{"compound": "BaSe3", "space_group": "P-421m", "system": "O on Se's site, site 4e at 0.19 0.69 0.48", "method": "r²SCAN+rVV10 with HSE06 band edges", "N_unpaired (q = +1)": 1, "N_unpaired (q = 0)": 0.00, "N_unpaired (q = -2)": 0.00}
{"compound": "Ca2GeSiN4", "space_group": "I-4", "system": "Si vacancy", "method": "r²SCAN with HSE06 band edges", "N_unpaired (q = -3)": 1, "N_unpaired (q = -4)": 0.00}
{"compound": "ScAlCO", "space_group": "P63mc", "system": "substitutional Mg impurity at the Sc site (MgSc)", "method": "r²SCAN with HSE06 band edges", "N_unpaired (q = 0)": 1, "N_unpaired (q = -1)": 0.00}
{"compound": "beta-boron oxide", "space_group": "Cmc21", "system": "interstitial O (O_i)", "method": "r²SCAN with HSE06 band edges", "N_unpaired (q = +2)": 0.00, "N_unpaired (q = +1)": 1, "N_unpaired (q = 0)": 0.00, "N_unpaired (q = -2)": 0.00}
{"compound": "chalcopyrite zinc silicon arsenide", "system": "Zn vacancy (VZn)", "method": "r²SCAN with HSE06 band edges", "remark": "further charges may be stable", "N_unpaired (q = -1)": 1, "N_unpaired (q = -2)": 0.00}
{"compound": "BeAs2", "space_group": "C2/c", "system": "substitutional S impurity at the As site (SAs), site 8f at 0.17 0.06 0.93", "method": "r²SCAN with HSE06 band edges", "N_unpaired (q = +1)": 0.00, "N_unpaired (q = 0)": 1}
{"compound": "gallium arsenide", "system": "substitutional Mo impurity at the Ga site (MoGa)", "method": "r²SCAN with HSE06 band edges", "N_unpaired (q = +1)": 2, "N_unpaired (q = -1)": 0.00}
{"compound": "SrCa3Te4", "space_group": "Cmmm", "system": "substitutional Li impurity at the Ca site (LiCa), site 4f at 0.25 0.25 0.5", "method": "r²SCAN+rVV10 with HSE06 band edges", "remark": "further charges may be stable", "N_unpaired (q = 0)": 1, "N_unpaired (q = -1)": 0.00}
{"compound": "β-tellurium trioxide", "system": "substitutional Sb impurity at the Te site (SbTe)", "method": "r²SCAN with HSE06 band edges", "remark": "further charges may be stable", "N_unpaired (q = 0)": 1, "N_unpaired (q = -1)": 0.00}
{"compound": "Sr4Cu2O7", "space_group": "P21/c", "system": "substitutional F impurity at the O site (FO), site 4e at 0.31 0.73 0.19", "method": "r²SCAN with HSE06 band edges", "remark": "further charges may be stable", "N_unpaired (q = +1)": 0.00, "N_unpaired (q = 0)": 1}
{"compound": "scheelite lutetium niobate", "space_group": "I41/a", "system": "Lu vacancy (VLu)", "method": "r²SCAN with HSE06 band edges", "remark": "further charges may be stable", "N_unpaired (q = +2)": 1, "N_unpaired (q = -1)": 0.00, "N_unpaired (q = -3)": 0.00}
{"compound": "RbZn2(HPO4)(PO4)", "space_group": "P-1", "system": "Li on Zn's site, site 2i at 0.31 0.39 0.89", "method": "r²SCAN with HSE06 band edges", "remark": "further charges may be stable", "N_unpaired (q = 0)": 1, "N_unpaired (q = -1)": 0.00}
{"compound": "RhSnS", "space_group": "P21/c", "system": "substitutional F impurity at the S site (FS)", "method": "r²SCAN with HSE06 band edges", "remark": "further charges may be stable", "N_unpaired (q = 0)": 1, "N_unpaired (q = -1)": 0.00}
{"compound": "T-YTaO4", "space_group": "I41/a", "system": "W on Ta's site", "method": "r²SCAN with HSE06 band edges", "N_unpaired (q = +1)": 0.00, "N_unpaired (q = 0)": 1, "N_unpaired (q = -1)": 2}
{"compound": "chalcopyrite copper aluminum ditelluride", "system": "interstitial Te (Te_i)", "method": "r²SCAN+rVV10 with HSE06 band edges", "N_unpaired (q = +1)": 1, "N_unpaired (q = 0)": 0.00, "N_unpaired (q = -1)": 1, "N_unpaired (q = -2)": 0.00}
{"compound": "perovskite barium zirconium sulfide", "space_group": "Pnma", "system": "substitutional vanadium impurity at the Zr site", "method": "r²SCAN+rVV10 with HSE06 band edges", "N_unpaired (q = +1)": 0.00, "N_unpaired (q = 0)": 1, "N_unpaired (q = -1)": 2, "N_unpaired (q = -2)": 3}